## NaPSe3 [C2/m]
PBEsol results
unit cell volume: 498.7 Å³
number of atoms in the cell: 20
volume per atom: 24.94 Å³

## PbSiGe2 [P-4m2]
SevenNet-l3i5 (machine-learned potential) results
conventional cell volume (4 atoms): 108.1 Å³

## Ba2B6O11 [Pm]
r2SCAN results
unit-cell volume: 206.2 Å³
number of formula units Z: 1

## rhombohedral GeSe [R3m]
PBEsol results
volume of the conventional unit cell (hexagonal axes): 131.3 Å³
number of formula units Z: 3

## Na3YPu2Te6 [C2/m]
r2SCAN+rVV10 results
unit cell volume (24 atoms): 768.5 Å³

## Y3LuO3S3 [Pm]
PBEsol results
volume of the unit cell: 181.6 Å³
number of atoms in the cell: 10

## Ba2ZnSn3 [Pmm2]
r2SCAN results
unit cell volume (6 atoms): 201.3 Å³
volume per atom: 33.55 Å³

## cubic antiperovskite Ca3GeO
r2SCAN results
cell volume: 103.9 Å³
number of atoms in the cell: 5

## ordered GaP0.8As0.2 [R3m]
PBEsol results
volume of the unit cell (hexagonal axes): 617.8 Å³
number of atoms in the cell: 30
volume per atom: 20.59 Å³

## V [Fd-3m]
MEAM (force field) results
cell volume V: 347.7 Å³
number of atoms in the cell: 24
volume per atom: 14.49 Å³

## La2TeBr2 [R-3m]
r2SCAN+rVV10 results
unit cell volume (hexagonal axes, 15 atoms): 512.7 Å³
volume per atom: 34.18 Å³

## CoP2 [P21/c]
OFR2 results
volume of the conventional unit cell (12 atoms): 154.7 Å³